Within DFT (r2SCAN), HfAu2Zn3 in P6/mmm is found to have an asymmetry parameter η of the Hf EFG tensor of 0.00, a main component V_zz of the EFG tensor at Zn of 3.13 ×10²¹ V/m² and an asymmetry parameter η of the Zn EFG tensor of 0.50.
Within DFT (r2SCAN), Ag2CuGeSe4 in I-4 is found to have an asymmetry parameter η of the Se EFG tensor of 0.08.